- 1L WS$_{2}$ on a NiSi$_{2}$ (110) electrode: r2SCAN+rVV10 ideal work of separation (unrelaxed) 0.355 J/m^2, out-of-plane spacing between the 2D layer and the electrode 3.329 Å, work function Φ of the contact 4.939 eV, E$_{vac}$(with sheet) − E$_{vac}$(without sheet) -0.124 eV
- monoclinic Ti$_{2}$VNb$_{2}$Cr$_{2}$ (C2/m): MACE-MPA-0 (machine-learned potential) aggregate shear-wave velocity V$_{S}$ 1.997 km/s, elastic-constant Debye temperature T$_{D}$ 271.9 K
- orthorhombic AgAsS (Pnma): r2SCAN + spin-orbit coupling (remark: The undoped crystal's own electrons and holes change the coefficient by 10 μV/K or more up to 10¹⁸ per cm³ at 300 K, up to 10¹⁹ at 600 K and up to 10²⁰ at 900 K, and the second set's often at heavier doping and lower temperature too. Those values, of which some even have their sign reversed, hang on the gap, and on giving electrons and holes the same relaxation time. r2SCAN usually makes a gap too narrow. HSE06 gives these bands a gap of 0.60 eV) n$_{i}$(300 K) 1.2e+18 cm⁻³, n$_{i}$(600 K) 1.1e+19 cm⁻³, n$_{i}$(900 K) 3.3e+19 cm⁻³
- monoclinic K$_{3}$ErCl$_{6}$ (P2$_{1}$/c): HSE06 (remark: 4f levels left out) calculated bandgap energy 6.70 eV